Simulation summary

- Hf₃SiO₈ (R-3): DFT (PBEsol) unit cell volume (hexagonal axes) 366.9 Å³, number of formula units Z 3, volume per atom 10.19 Å³
- gamma-lithium metaborate: r2SCAN+D3(BJ)-ATM unit cell volume 113.3 Å³, number of formula units Z 4
- pyrochlore gadolinium stannate: DFT (r2SCAN) unit cell volume (88 atoms) 1150 Å³
- Hf₄ZnGaO₂ (P-6m2): SOGGA11 unit cell volume 127.1 Å³, number of atoms in the cell 8, volume per atom 15.89 Å³
- In₄Sb₃P (Pmm2): r2SCAN+rVV10 unit cell volume 257.1 Å³, number of formula units Z 1, volume per atom 32.14 Å³
- TiRhAl₅ (P4/mmm): DFT (r2SCAN) unit cell volume 111.6 Å³, number of formula units Z 1, volume per atom 15.94 Å³
- CrMoN2 (P-3m1): MACE-MPA-0 (machine-learned potential) unit cell volume 37.04 Å³, number of atoms in the cell 4
- C40 CrSi2 (P6222): MACE-MPA-0 (machine-learned potential) unit cell volume 107.1 Å³, number of atoms in the cell 9